Simulation summary

## 1T-VSeS (P3m1)
r²SCAN+rVV10 results
unscreened plasma energy of free electrons: 1.38 eV
least unscreened plasma energy over polarisations: 0.35 eV
lowest plasmon: 7.30 eV
sunlight absorbed by an opaque piece: 56 %
daylight through a 10 nm film: 37 %
width of hyperbolic range: 0.00 eV